First-principles data

Within r2SCAN+rVV10, Ag2TcCl6 (R-3) is found to have a unit-cell volume (hexagonal axes, Z = 3) of 606.1 Å³ and a volume per atom of 22.45 Å³. AgCaTeI (#166) was studied in vdW-DF3-opt1, where its unit-cell volume (hexagonal axes, 24 atoms) equals 757.5 Å³. Within PET-OMat-S+D3(BJ) (machine-learned potential), GaBr2 (#12) is found to have a unit-cell volume of 391.0 Å³ and a number of atoms in the cell of 12. Sb4STe5 (Pm) was studied in PBEsol+D3, where its unit-cell volume (10 atoms) equals 300.0 Å³.